{"formula": "Ni3Ti-type HfPt3", "xc": "DFT (r2SCAN)", "vibrational free energy (50 K) [meV/atom]": 22, "vibrational free energy (100 K) [meV/atom]": 17, "vibrational free energy (200 K) [meV/atom]": -7, "vibrational free energy (298 K) [meV/atom]": -43, "vibrational free energy (600 K) [meV/atom]": -197, "vibrational free energy (1000 K) [meV/atom]": -461}